First-principles data

Pm-3m LuPd(110) on P3121 AlAsO4(01-12); r2SCAN+rVV10 (remark: this method failed a lab check: work of separation); interface separation energy: 2.59 J m-2
Li, (0001)-oriented film, about 15 Å thick, with Ag for the outermost Li; HSE06 hybrid DFT; electron work function: 3.82 eV
NiAl2O4 (P4122), (100) surface, ending in half a plane of Ni2O4 over NiAl3O4; r2SCAN+U; surface energy γ: 2.08 J m-2
LiPdAu6 (I4/mmm); HSE06 hybrid DFT; cell volume per atom: 16.7 Å³ per atom
SrSeO3 (P21/m), N on O's site, site 2e at 0.83 0.25 0.89; r2SCAN with HSE06 band edges; full width at half maximum of the emission band at room temperature for electron capture at charge 0: 0.59 eV
VAu4 (I4/m), (121) surface; r2SCAN meta-GGA; surface energy γ: 1.08 J m-2
AgCd2GaSe2S2 (Cm, #8); HSE06 hybrid DFT; calculated E_gap: 0.98 eV
IrAg2Zn5 (I4/mmm, #139); r2SCAN meta-GGA; elastic tensor component C11: 181 GPa; elastic tensor component C12: 92.8 GPa; elastic tensor component C13: 117 GPa; elastic tensor component C33: 156 GPa; elastic tensor component C44: 77.3 GPa; elastic tensor component C66: 49.3 GPa
RbRaYWO6 (F-43m, #216), temperature: 900, bands: hse06, carriers: electrons, doping: 19; AMSET without the carriers' screening of phonons (r2SCAN's bands fitted to HSE06's, with spin-orbit coupling); AMSET thermopower at n = 10¹⁹ cm⁻³ and T = 900 K: -511 μV/K; AMSET-calculated power factor (PF) at 900 K, maximised over electron concentration: 9.2 μW/(cm K²); AMSET power factor at 900 K and optimal electron doping along the most favourable axis: 9.2 μW/(cm K²); n-type power factor anisotropy at 900 K (AMSET, best-axis peak over worst-axis value at the same doping): 1.0; maximum n-type thermoelectric figure of merit at 900 K for an assumed κL: 0.58
LaS (P6_3/mmc, #194); r2SCAN+rVV10; Bader partial charge averaged over La sites: 1.48 e; Bader partial charge averaged over S sites: -1.48 e
KAg2PS4 (I-42m, #121); r2SCAN meta-GGA (remark: signs depend on the cell's orientation); electrooptic constant r41: 4.47 pm/V; electrooptic constant r63: 3.77 pm/V
inverse Heusler Fe2CoGa; LAK; reflectance at 589 nm: 55.31 %; index of refraction at 589 nm: 2.709; optical constant k at λ = 589 nm: 3.239; index of refraction at 193 nm: 1.641; optical constant k at λ = 193 nm: 1.748
Cs3SbH2 (Pnma); diffusion Monte Carlo on cohesion (with LDA's fixed nodes, against r2SCAN); ΔE_coh (DMC − DFT): 0.07 eV per atom
ordered SrTe0.25S0.75 (R-3m, #166), at 600 K; r2SCAN+rVV10; 50% thermal conductivity accumulation frequency at 100 nm grain size: 68 1/cm; 90% thermal conductivity accumulation frequency at 100 nm grain size: 126 1/cm
Pd4Sb (I4/m, #87); r2SCAN meta-GGA; elastic tensor component C16: -36.2 GPa
NaAlTe2 (P3_121, #152); r2SCAN meta-GGA; cell volume per atom: 33.1 Å³ per atom